MACE-MPA-0 (machine-learned potential) predicts that CdZn3O4 (Cm) has a unit cell volume (32 atoms) of 430.5 Å³ and a volume per atom of 13.45 Å³.

r2SCAN gives CuAg2NbS3Te (Cc) a unit cell volume of 832.6 Å³ and a number of atoms in the cell of 32.

r2SCAN+rVV10 predicts that Zn₂SnSe₄ (P4̄2m) has a unit cell volume of 175.2 Å³ and a number of formula units Z of 1.

rSCAN predicts that antiperovskite Ti₃InC has a unit cell volume (Z = 1) of 75.65 Å³.

r2SCAN+rVV10 predicts that NaLuOsH₆ (F4̄3m) has a unit cell volume (36 atoms) of 326.9 Å³.

MACE-MPA-0 (machine-learned potential) predicts that ZnHg₄Se₂Te₃ (Cm) has a unit cell volume (20 atoms) of 658.3 Å³.

r2SCAN gives Pt₂ThSe₄ (P4₂/mmc) a unit cell volume of 342.7 Å³ and a number of formula units Z of 2.

r2SCAN gives Sr₉Mg₄Sb₉ (Pbam) a unit cell volume of 1481 Å³ and a number of formula units Z of 2.

PBEsol gives Fe (Fm3̄m) (remark: doubtful) a unit cell volume of 39.41 Å³ and a number of atoms in the cell of 4.

PBEsol gives Mn₃Ge (Pm3̄m) a unit cell volume of 46.79 Å³, a number of formula units Z of 1 and a volume per atom of 11.70 Å³.

PBEsol gives InBN₂ (R3̄m) a unit cell volume (hexagonal axes, 12 atoms) of 106.0 Å³.

r2SCAN+SOC gives VMoN (P4/nmm) a unit cell volume of 66.07 Å³ and a number of atoms in the cell of 6.

r2SCAN+SOC predicts that Li2CuAs (P63/mmc) has a unit cell volume (8 atoms) of 118.3 Å³.

PET-MAD-S 1.6 (machine-learned potential) gives TaNb₃WC₅ (R3m) a unit cell volume (hexagonal axes) of 332.6 Å³ and a number of formula units Z of 3.

r2SCAN gives BaLaCuS₃ (Cmcm) a unit cell volume (Z = 4) of 606.7 Å³.

PET-OMAD-S (machine-learned potential) gives Cd4MgSeTe4 (I-4m2) a unit cell volume of 655.5 Å³ and a number of formula units Z of 2.

GFN1-xTB (tight binding) predicts that ZrMoSe₄ (P6̄m2) (remark: doubtful: it relaxed to a cell whose proportions differ from the given one's by over 8%) has a unit cell volume of 131.7 Å³ and a number of formula units Z of 1.

r2SCAN gives LiAg₂ (P2/m) a unit cell volume (Z = 2) of 98.16 Å³.

r2SCAN gives GaP a unit cell volume of 162.3 Å³, a number of atoms in the cell of 8 and a volume per atom of 20.28 Å³.

r2SCAN+rVV10 predicts that Cs2NaSbCl6 double perovskite (Fm-3m) has a unit cell volume (Z = 4) of 1217 Å³.

OFR2 gives LaMo₂Si₂C (P4/mmm) a unit cell volume of 97.12 Å³ and a number of atoms in the cell of 6.

r2SCAN gives Zr₂PbC MAX phase a unit cell volume (Z = 2) of 149.4 Å³.

PBE+U gives Gd₃CuSnS₇ (P6₃) a unit cell volume (Z = 2) of 530.9 Å³ and a volume per atom of 22.12 Å³.

rev-vdW-DF2 predicts that SnPb₃Se₃Te (Pm) has a unit cell volume (Z = 1) of 243.5 Å³.